First-principles data

Calculations on CaAg2Zn2 (#139) with r²SCAN yield a volume-specific absorption cross-section σ_abs/V of a small sphere in H₂O (400–700 nm) of 23 μm²/μm³ and a volume-specific absorption cross-section σ_abs/V of a small sphere in H₂O (700–1350 nm) of 2.0 μm²/μm³.